| Crystal | Theory | Remark | Result |
|---|---|---|---|
| zinc-blende ZnTe (100) on orthorhombic BaCeO3 (010), coincidence cell 2 | r²SCAN+rVV10 | - | work of separation 0.965 J/m²; shortest distance across 1.89 Å; interface dipole 2.50 eV |
| fcc Au (111) on cubic BaNbO3 (111) | r²SCAN+rVV10 | - | work of separation 3.03 J/m²; shortest distance across 2.75 Å; contact potential 1.08 eV |
| trigonal BaMg2P2 (10-11) on olivine-type BeAl2O4 (100) | r²SCAN+rVV10 | - | work of separation 1.66 J/m²; shortest distance across 1.97 Å; interface dipole -0.365 eV |
| orthorhombic ScGe (111) on orthorhombic YF3 (010) | r²SCAN+rVV10 | this method failed a lab check: work of separation | work of separation 0.84 J/m² |
| K(110) on Ta-ended TaN(10−12) (tungsten carbide structure) | r²SCAN+rVV10 | - | work of separation 1.11 J/m²; work of adhesion (at most twice the metal's surface energy) 0.26 J/m²; contact angle 0 degrees; spacing 2.60 Å |
| hexagonal Ti5Si3 (0001) on cubic GaP (111)B | r²SCAN+rVV10 | this method failed a lab check: work of separation | work of separation 2.96 J/m² |
| I-42m Ag2ZnSnS4(001) on I4/mmm Sr2ZnN2(001) | r²SCAN+rVV10 | - | work of separation 1.06 J/m²; shortest distance across 2.17 Å; interface dipole 2.24 eV |
| cubic HoTl (110) on orthorhombic TiSi (001) | r²SCAN+rVV10 | - | work of separation 2.11 J/m²; shortest distance across 2.73 Å; contact potential -0.150 eV |
| monoclinic Ga2O3 (100) on orthorhombic BaPdS2 (110) | r²SCAN+rVV10 | - | work of separation 0.582 J/m²; shortest distance across 2.91 Å; interface dipole 0.556 eV |
| hexagonal BN (0001) on TiSi2-type RuAl2 (111) | r²SCAN+rVV10 | - | work of separation 0.36 J/m²; shortest distance across 2.97 Å; interface dipole -0.92 eV |
| Im-3m Na(110) on P21/m Ta2Se3(10-1) | r²SCAN+rVV10 | - | work of separation 0.841 J/m²; shortest distance across 2.83 Å; contact potential -1.67 eV |
| rhombohedral InF3 (0001) on orthorhombic ScAlO3 (110) | r²SCAN+rVV10 | - | work of separation 1.74 J/m²; shortest distance across 1.84 Å; interface dipole 1.49 eV |